With r2SCAN, we obtain for Mg5In4Al (P4/mmm) a cell volume of 219.5 Å³ and a number of atoms in the cell of 10.
With AM05, we obtain for orthorhombic CdSnAsSb (I2_12_12_1) a conventional cell volume of 501.9 Å³, a number of formula units Z of 4 and a volume per atom of 31.37 Å³.
Calculations on La2CdCuSi2 (P-6m2) with r2SCAN+D4 yield a volume of the conventional unit cell of 138.8 Å³ and a number of atoms in the cell of 6.
With PBEsol+SOC, we obtain for AlMo (I41/amd) a volume of the unit cell of 117.8 Å³ and a number of atoms in the cell of 8.
Calculations on monoclinic Ga8Se5S3 (Cm) with PBE+D3(BJ) yield a unit-cell volume of 751.9 Å³ and a number of formula units Z of 2.
With r2SCAN, we obtain for rhombohedral Mg5ZnSc3As6 (R3) a unit cell volume (hexagonal axes) of 930.5 Å³, a number of formula units Z of 3 and a volume per atom of 20.68 Å³.
Calculations on cubic Zr3TiNi2 (Fd-3m) with r2SCAN yield a conventional cell volume of 1675 Å³ and a number of atoms in the cell of 96.
With PBEsol, we obtain for rhombohedral CaLa2Ag2Al7 (R3m) a volume of the conventional unit cell (hexagonal axes, 36 atoms) of 736.2 Å³.
Calculations on tetragonal CsAuUNTe (P4/nmm) with r2SCAN yield a conventional cell volume of 268.7 Å³ and a number of atoms in the cell of 10.
Calculations on MgCd2Se3 (Cmc21) with r2SCAN+rVV10 yield a unit-cell volume (Z = 4) of 661.2 Å³.
Calculations on tetragonal BaPdZn2Si (I4mm) with PBEsol yield a volume of the conventional unit cell of 199.7 Å³, a number of atoms in the cell of 10 and a volume per atom of 19.97 Å³.
With r2SCAN, we obtain for Tm2BeB3C2 (Pmc21) a volume of the conventional unit cell (16 atoms) of 170.7 Å³.
With PBEsol, we obtain for tetragonal CaO (P4_2/mnm) a cell volume V of 144.8 Å³ and a number of formula units Z of 4.
Calculations on trigonal InAl2AsBi2 (P3m1) with PET-MAD-S 1.6 (machine-learned potential) yield a unit cell volume (Z = 1) of 185.2 Å³ and a volume per atom of 30.86 Å³.
Calculations on triclinic Ra3Ge2B6O16 (P-1) with r2SCAN yield a unit cell volume of 335.1 Å³ and a number of formula units Z of 1.
With HSE06, we obtain for Nb2O3 (R-3) a conventional cell volume (hexagonal axes, 60 atoms) of 809.5 Å³.
Calculations on tetragonal LaMgRhIn4 (P4/mmm) with PBE yield a unit cell volume of 171.7 Å³ and a number of atoms in the cell of 7.
Calculations on triclinic Sr7W5O22 (P-1) with HSE06 yield a unit cell volume (68 atoms) of 1074 Å³.
Calculations on trigonal YIn2N3 (P3m1) with r2SCAN yield a volume of the unit cell (78 atoms) of 1194 Å³.
Calculations on rhombohedral PbZnGeS4 (R3m) with LDA yield a conventional cell volume (hexagonal axes) of 462.9 Å³ and a number of formula units Z of 3.
Calculations on 1T-TiTe2 with optB86b-vdW yield a unit-cell volume of 79.44 Å³ and a number of atoms in the cell of 3.
With PET-OMat-S (machine-learned potential), we obtain for orthorhombic Hf2PtAl3 (Cmmm) a conventional cell volume of 208.6 Å³, a number of atoms in the cell of 12 and a volume per atom of 17.38 Å³.
Calculations on NaBaBO3 (C2/m) with SevenNet-0 (machine-learned potential) yield a conventional cell volume (Z = 4) of 338.4 Å³ and a volume per atom of 14.10 Å³.
Calculations on orthorhombic Cu2ZnO3 (Pmmn) with r2SCAN yield a unit cell volume (Z = 2) of 121.9 Å³.
With LDA, we obtain for tetragonal Cu2CdO4 (I4_1/amd) a unit-cell volume of 324.6 Å³ and a number of formula units Z of 4.
With r2SCAN, we obtain for TiCo6Zn5 (P2/m) a unit cell volume of 145.9 Å³ and a number of formula units Z of 1.
With r2SCAN+rVV10, we obtain for BaNiRuP2 (P4/nmm) a unit cell volume (10 atoms) of 190.0 Å³.
Calculations on rhombohedral PrYO2 (R-3m) with r2SCAN (remark: doubtful: the cell isn't fully relaxed) yield a unit cell volume (hexagonal axes, 12 atoms) of 238.0 Å³.
With r2SCAN, we obtain for cubic NiSn2 (Fm-3m) a volume of the unit cell of 240.8 Å³ and a number of atoms in the cell of 12.
Calculations on B1 PbSe with PBE yield a unit cell volume (8 atoms) of 240.4 Å³ and a volume per atom of 30.04 Å³.
With PBEsol, we obtain for rhombohedral Cd6ZnSe7 (R3m) a cell volume (hexagonal axes) of 1146 Å³ and a number of atoms in the cell of 42.
Calculations on hexagonal KPbSb (P6_3mc) with PBEsol yield a volume of the conventional unit cell (6 atoms) of 223.6 Å³ and a volume per atom of 37.26 Å³.